Q: What does r2SCAN+rVV10 give for Ag2SnSe2S [Cmc21]?
A: The bulk modulus is 48 GPa.

Q: What does r2SCAN give for orthorhombic YCo2Ga [Pmma, orthorhombic]?
A: The bulk modulus is 99 GPa.

Task: estimate the r2SCAN result for tetragonal Ti3Rh4Cu [P4/mmm, tetragonal].
Answer: bulk modulus 208 GPa

Q: What does PBEsol give for tetragonal Au2AgZn [P4/mmm, tetragonal]?
A: The bulk modulus is 144 GPa.

Q: What does r2SCAN give for triclinic lithium pyroarsenate (Li4As2O7) [P-1, triclinic]?
A: The bulk modulus is 52 GPa.

Q: What does r2SCAN+rVV10 give for Th7Te12 [P-6]?
A: The bulk modulus is 75 GPa.

Task: estimate the r2SCAN result for hexagonal Zr9B10N4 [P-6m2, hexagonal].
Answer: bulk modulus 249 GPa

Q: What does MACE-MPA-0 (machine-learned potential) give for monoclinic CuZnAlSe3 [Cm, monoclinic]?
A: The bulk modulus is 55 GPa.

Q: What does PBEsol give for tetragonal Ba2Mo2PO5 [P4/mmm, tetragonal]?
A: The bulk modulus is 169 GPa.

Q: What does r2SCAN give for Ca2CoRhN2 [Pmmm]?
A: The bulk modulus is 112 GPa.

Q: What does PET-OMat-S (machine-learned potential) give for monoclinic MgZnSn2As4 [Pc, monoclinic]?
A: The bulk modulus is 48 GPa.

Task: estimate the r2SCAN result for tetragonal TmZnSn2 [P4/nmm, tetragonal].
Answer: bulk modulus 70 GPa

Q: What does r2SCAN give for Pt9Al2Sn [P4/mmm]?
A: The bulk modulus is 237 GPa.

Task: estimate the r2SCAN result for rhombohedral La3Mg2Sb3O14 [R-3m, rhombohedral].
Answer: bulk modulus 160 GPa

Task: estimate the r2SCAN+rVV10 result for CuIn2AsS2 [Cm].
Answer: bulk modulus 67 GPa

Q: What does r2SCAN+rVV10 give for monoclinic Y3MgONSe3 [P21/m, monoclinic]?
A: The bulk modulus is 76 GPa.

Q: What does r2SCAN give for orthorhombic Cr3BeN [Cmcm, orthorhombic]?
A: The bulk modulus is 122 GPa.

Measurements on LiLuF4 (I41/a) find a bulk modulus of 85 GPa (scheelite, 298 K, Birch-Murnaghan fit, synchrotron powder XRD).
Q: What does HSEsol give for tetragonal lithium lutetium fluoride?
A: The bulk modulus is 94 GPa.

Q: What does PBEsol give for orthorhombic Co6Ga5Al [Cmmm, orthorhombic]?
A: The bulk modulus is 200 GPa.

Q: What does PBEsol give for Nb2CoPd3 [C2]?
A: The bulk modulus is 222 GPa.

Q: What does r2SCAN give for monoclinic Pd3Au2Al2 [C2/m, monoclinic]?
A: The bulk modulus is 145 GPa.

Q: What does PET-MAD-S 1.6 (machine-learned potential) give for hexagonal LuAgO2 [P63/mmc, hexagonal]?
A: The bulk modulus is 112 GPa.

Q: What does r2SCAN give for hexagonal GdCu5?
A: The bulk modulus is 121 GPa.

Q: What does r2SCAN give for Sc6AsSe2S3 [C2/m]?
A: The bulk modulus is 96 GPa.